Simulation summary

[DFT-r2SCAN] CuVO₃F (P1̄): hole mass (at 14° from [110]) = 2.1 m_e, hole mass (at 8° from [10−1]) = 12 m_e, hole mass (at 9° from [1−11]) = 19 m_e
[DFT-r2SCAN] NiTi₄S₈ (R3̄m): magnetisation = 0.016 T, spin polarisation at Fermi level = -49 %
[DFT-r2SCAN] Mg₂Rh₃P (R3̄m): electrons per atom (filled shells, Rh 4d) = 8.5, band centre from the Fermi level (filled shells, Rh 4d) = -2.53 eV, electrons per atom (filled shells, P 3p) = 3.6, band centre from the Fermi level (filled shells, P 3p) = -5.13 eV
[DFT-r2SCAN] La2PdGe3 (Fmmm): interband ε2 (0.5 eV) = 19, interband ε2 (0.75 eV) = 19, interband ε2 (1 eV) = 19, interband ε2 (1.25 eV) = 23, interband ε2 (1.5 eV) = 23, interband ε2 (2 eV) = 16